Task: estimate the r2SCAN shifted to the HSE06 gap+SOC result for rhombohedral RaSrPo2 (space group R-3m).
Answer: ordinary refractive index at 589 nm 3.07 and index of refraction along c at a wavelength of 589 nm 3.10

Q: What does r2SCAN+rVV10 shifted to the HSE06 gap give for RbRuH2Cl8 (space group P-1)?
A: The refractive index at 589 nm for light polarized at 47° to b is 2.62, the n at 589 nm along the indicatrix axis 38° from the crystallographic c axis is 2.77 and the refractive index at 589 nm in a direction 23° from the a axis is 3.75.

Q: What does r2SCAN shifted to the HSE06 gap give for SrSnWO6 (space group P-31c)?
A: The ordinary refractive index at 589 nm is 2.08 and the index of refraction along c at a wavelength of 589 nm is 1.96.

Q: What does r2SCAN+rVV10 shifted to the HSE06 gap give for C7H6ClN5Zn (space group P21/c)?
A: The 589 nm index of refraction with vibration direction nearly normal to (001) is 1.67, the nb(589 nm) is 1.71 and the refractive index at 589 nm in a direction 7° from the a axis is 1.84.

Q: What does r2SCAN shifted to the HSE06 gap give for orthorhombic NaBiCdO4 (space group Imma)?
A: The refractive index n along [100] at λ = 589 nm is 2.11, the nb(589 nm) is 1.99 and the index of refraction along c at a wavelength of 589 nm is 2.13.

Task: estimate the r2SCAN+U shifted to the HSE06 gap result for monoclinic Na3CrO4 (space group P2_1).
Answer: nb(589 nm) 1.75, n at 589 nm along the indicatrix axis 21° from the crystallographic c axis 1.76 and refractive index at 589 nm in a direction 21° from the a axis 1.78

Q: What does r2SCAN+rVV10 shifted to the HSE06 gap give for orthorhombic FrCuO (space group Cmcm)?
A: The refractive index n along [100] at λ = 589 nm is 1.94, the nb(589 nm) is 2.02 and the index of refraction along c at a wavelength of 589 nm is 2.71.

Task: estimate the r2SCAN shifted to the HSE06 gap result for orthorhombic Li3GaAs2 (space group Ibam).
Answer: refractive index n along [100] at λ = 589 nm 3.53, nb(589 nm) 3.35 and index of refraction along c at a wavelength of 589 nm 4.07